DFT results

PET-OMat-S (machine-learned potential) run on Hg4CdSeS3Te (C222) finished: unit cell volume (40 atoms) = 1177 Å³
r²SCAN run on Rb2Pb2Cl3IBr2 (Pmm2) finished: cell volume V (10 atoms) = 403.7 Å³
r²SCAN run on Zr2Mg3N4 (R-3m) finished: conventional cell volume (hexagonal axes, Z = 3) = 380.4 Å³
LDA run on LaRbF4 (R-3m) finished: unit cell volume (hexagonal axes, 18 atoms) = 318.1 Å³
r²SCAN run on KRa2CuO4 (I4/mmm) finished: unit cell volume (Z = 2) = 288.2 Å³
GGA-PBEsol run on Al2NiCo (Pmn21) finished: cell volume (8 atoms) = 94.49 Å³
MACE-MPA-0 (machine-learned potential) run on nickeline (NiAs) (P63/mmc) finished: unit cell volume = 58.48 Å³, number of atoms in the cell = 4
MACE-MPA-0 (machine-learned potential) run on SnWBa4O8 (P4/mmm) finished: unit cell volume (Z = 1) = 235.9 Å³
r²SCAN run on TiSc3N4 (Pm-3m) finished: conventional cell volume = 86.56 Å³, number of atoms in the cell = 8
PBE+D3 run on Al2InSb3 (P3m1) finished: cell volume V = 188.2 Å³, number of atoms in the cell = 6
r2SCAN+rVV10 run on BaGeCO (P3m1) finished: volume of the conventional unit cell = 80.96 Å³, number of formula units Z = 1
r2SCAN+rVV10 run on V2Ta2C3 (R3m) finished: unit cell volume (hexagonal axes, 21 atoms) = 231.6 Å³